formula & symmetry & theory & result \\
\hline
cubic Mg$_3$VO$_4$ & Pm-3m & CHGNet 0.3.0 (machine-learned potential) & unit cell volume (Z = 1) 80.30 Å³; volume per atom 10.04 Å³ \\
pyrite-type GeN2 & Pa-3 & r2SCAN & unit cell volume 102.4 Å³; number of atoms in the cell 12 \\